Computed values

RbKTl2Cl4 (P2/m) by r2SCAN0 -> volume of the unit cell 268.2 Å³, number of formula units Z 1, volume per atom 33.52 Å³
SnGe5 (I-4m2) by revTPSS -> volume of the unit cell 301.0 Å³, number of formula units Z 2
CdV2O6 (Amm2) by DFT-HSE06 -> volume of the unit cell (Z = 2) 310.3 Å³
zinc-blende ZnO by AFQMC -> volume of the unit cell (Z = 4) 95.04 Å³
Ta2W3 (R-3m) by EAM (force field) -> volume of the unit cell (hexagonal axes) 249.6 Å³, number of atoms in the cell 15
RbBa2TaO5 (Immm) by mBEEF -> volume of the unit cell (18 atoms) 322.3 Å³
body-centered cubic Rb by DFT-PBE -> volume of the unit cell 181.9 Å³, number of atoms in the cell 2
Sn6Te7S2 (P1) by r2SCAN+rVV10 -> volume of the unit cell (15 atoms) 451.3 Å³
LaAuZnP2 (P3m1) by DFT-r2SCAN -> volume of the unit cell (Z = 1) 104.2 Å³, volume per atom 20.84 Å³
Fe2As2SbP (C2/m) by MS0 -> volume of the unit cell 368.9 Å³, number of formula units Z 4, volume per atom 15.37 Å³
LaCuOSe (P4/nmm) by DFT-PBE -> volume of the unit cell (8 atoms) 146.9 Å³
antiperovskite Fe3GaC by DFT-PBEsol -> volume of the unit cell 52.10 Å³, number of atoms in the cell 5